r2SCAN run on WMoB2 (space group I41md, tetragonal) finished: mean Bader charge (W) = 0.82 e, mean Bader charge (Mo) = 0.76 e, mean Bader charge (B) = -0.79 e
r2SCAN run on Zr5Co2Pd (space group I4/mcm) finished: mean Bader charge (Zr) = 1.17 e, mean Bader charge (Co) = -1.88 e, mean Bader charge (Pd) = -2.06 e
r2SCAN run on TiW (space group Fd-3m, cubic) finished: mean Bader charge (Ti) = 1.12 e, mean Bader charge (W) = -1.12 e
r2SCAN run on Hf2ZrPd4As4 (space group Pm, monoclinic) finished: mean Bader charge (Hf) = 1.76 e, mean Bader charge (Zr) = 1.66 e, mean Bader charge (Pd) = -0.47 e, mean Bader charge (As) = -0.83 e